{"formula": "BSCl", "sg": "P63mc", "case": "temperature: 300, grain: 20", "xc": "Boltzmann equation in PET-MAD, on a structure that the potential relaxed and DFT didn't", "mean LTC in 20 nm grains at 300 K from Boltzmann transport calculations using a machine-learned force field [W m-1 K-1]": 10.81}